tetragonal WZn3N4 [No. 121], electrons / r2SCAN+SOC / maximum PF/τ at 300 K 12 ×10¹⁰ W/(m K² s) / maximum PF/τ at 600 K 30 ×10¹⁰ W/(m K² s) / maximum PF/τ at 900 K 47 ×10¹⁰ W/(m K² s)
orthorhombic Zn5Hf [No. 65] / r2SCAN meta-GGA / lowest Γ-point phonon frequency excluding acoustic modes (imaginary reported as negative) 91.74 cm⁻¹
monoclinic TaLaO4 / WC (remark: doubtful: it includes the strain energy of another functional's geometry) / formation energy -3.29 eV per atom
orthorhombic Cs2P3 [No. 69], electrons / r2SCAN+SOC (remark: The undoped crystal's own electrons and holes change the coefficient by 10 μV/K or more up to 10¹⁸ per cm³ at 900 K, and the second set's often at heavier doping and lower temperature too. Those values hang on the gap, and on giving electrons and holes the same relaxation time. r2SCAN usually makes a gap too narrow. HSE06 gives these bands a gap of 1.37 eV) / thermopower at 900 K for a doping level of 1e+18 cm⁻³ -610 uV/K / thermopower at 900 K for a doping level of 1e+19 cm⁻³ -475 uV/K / thermopower at 900 K for a doping level of 1e+20 cm⁻³ -283 uV/K / thermopower at 900 K for a doping level of 1e+21 cm⁻³ -110 uV/K
CsCo2PuBr8 [R-3] / r2SCAN+U / ρ 4.56 g/cm^3
orthorhombic AlLi2H5 [No. 63] / HSE06 hybrid DFT / calculated energy band gap 4.06 eV
erythrosiderite (K2FeCl5·H2O) / HSE06 hybrid DFT / ion-clamped dielectric constant 2.82 / index of refraction 1.68 / Δn 0.070 / reflectance in the transparent region below the gap 0.064 / electronic polarizability 21.2 Å³ per formula unit; vs experiment: refractive index 1.75 (erythrosiderite, at 589 nm)
Mg2AuInS4 [Amm2] / HSE06 hybrid DFT (remark: doubtful: it includes the strain energy of another functional's geometry) / energy relative to the ordered I-42m structure 58.72 meV/atom
tetragonal Al8Mo4U [No. 139] / r2SCAN meta-GGA (remark: doubtful: the cell isn't fully relaxed) / magnetization M 0.19 μB per atom
trigonal Ti2CoSr3O9 [No. 164] / r2SCAN+U / energy offset ΔE to the next same-spin valence band 0.00 eV
rhombohedral Ru3Ti2As2 [No. 160], H_i defect / DD-RSH-CAM (remark: further charges may be stable) / (+/-) thermodynamic transition level above the valence band edge 0.52 eV / (+/-) thermodynamic transition level below the conduction band edge 0.04 eV
orthorhombic AlLa3Mg2O8 [No. 38] / MGGAC (remark: doubtful) / harmonic mean of the directional hole effective masses 2.107 m_0
monoclinic BiVO4(110)/hexagonal AgAlO2(11-20) heterointerface / r2SCAN+rVV10 with HSE06 band edges / valence band discontinuity ΔE_v (positive if higher in the film) -0.602 eV / conduction band discontinuity ΔE_c (positive if higher in the film) -0.340 eV
Cu3Ag2In8 [Cmmm] / r2SCAN meta-GGA / average Bader charge of Cu -0.30 e / average Bader charge of Ag -0.52 e / average Bader charge of In 0.24 e
tetragonal BiLaO2Te [No. 107] / r2SCAN+SOC (remark: The undoped crystal's own electrons and holes change the coefficient by 10 μV/K or more up to 10¹⁸ per cm³ at 600 K and up to 10¹⁹ at 900 K, and the second set's often at heavier doping and lower temperature too. Those values hang on the gap, and on giving electrons and holes the same relaxation time. r2SCAN usually makes a gap too narrow. HSE06 gives these bands a gap of 1.01 eV) / σ_a/τ (undoped, 600 K) 0.0081 ×10¹⁸ per Ω m s / σ_a/τ (undoped, 900 K) 0.18 ×10¹⁸ per Ω m s / σ_c/τ (undoped, 600 K) 0.0015 ×10¹⁸ per Ω m s / σ_c/τ (undoped, 900 K) 0.043 ×10¹⁸ per Ω m s
Y3Ir7B2 [R-3m] / r2SCAN meta-GGA / V/N 15.7 Å³ per atom
Rb3Ce3InS8 [R-3m] / r2SCAN+rVV10 / V/N 29.8 Å³ per atom
orthorhombic Pd2Ca2Ge [No. 43] / HSE06 hybrid DFT / calculated energy band gap 0.00 eV
tetragonal InTi2HfB [No. 123] / r2SCAN meta-GGA / In 5p electron count per atom (filled states) 2.7 / centre of gravity of the occupied In 5p states with respect to the Fermi energy -2.22 eV / B 2p electron count per atom (filled states) 2.7 / centre of gravity of the occupied B 2p states with respect to the Fermi energy -2.58 eV
hexagonal In3AgRh2La3 [No. 189], (10-10) face, slab thickness = 19.6 Å / r2SCAN+rVV10 / specific surface energy 1.22 J m-2
In0.125Ga0.875As/Al0.0625Ga0.9375As0.625P0.375 heterostructure, strained to GaAs (001) / HSE06+SOC / conduction band discontinuity ΔE_c (positive if higher in the second layer) 0.374 eV / valence band discontinuity ΔE_v (positive if higher in the first layer) 0.206 eV / calculated bandgap of the first layer 1.09 eV / calculated bandgap of the second layer 1.67 eV
amorphous Ge22Sb22Se56 / r2SCAN+rVV10 (remark: a learned potential made the glass) / clamped-ion relative permittivity 10.7 / ε_s 24.6
PdNb2S4Se2 [C2/m], sheet, 2 layers / vdW-DF3-opt2 / cleavage energy E_cl 0.40 J m-2
Rb2NaCu2Cl6 [C2/m] / r2SCAN+rVV10 / shortest Cu–Cl bond length 2.18 Å / shortest Na–Cl bond length 2.73 Å / shortest Rb–Cl bond length 3.27 Å
rhombohedral IrCaO3 [No. 148], (0001) face, slab thickness = 9.7 Å / r2SCAN meta-GGA / valence band maximum below the vacuum level 4.97 eV
NiCr3P6Te2O24 [P1] / HSE06 hybrid DFT / calculated energy band gap 2.21 eV
NaSrHgBi [F-43m], -1.5% biaxial strain in the (001) plane / r2SCAN meta-GGA / V/N 30.1 Å³ per atom
hexagonal Eu2IBr3 [No. 186] / r2SCAN+rVV10 / magnetization M 2.33 μB per atom
cubic HgMg3Se4 [No. 215], +2.4% equibiaxial strain in (111) / PET-MAD-S 1.6 (machine-learned potential) / V/N 28.0 Å³ per atom
crystalline AuNb on amorphous HfO2 with 2 O/nm² between them / r2SCAN meta-GGA (remark: a learned potential made the glass; this method failed its lab check) / effective work function 4.161 eV
monoclinic TaLaN3 [No. 8] / r2SCAN meta-GGA / ΔE(VB1–VB2) 0.12 eV
triclinic Nb2Te9 [No. 2] / r2SCAN+rVV10 / K_0 19 GPa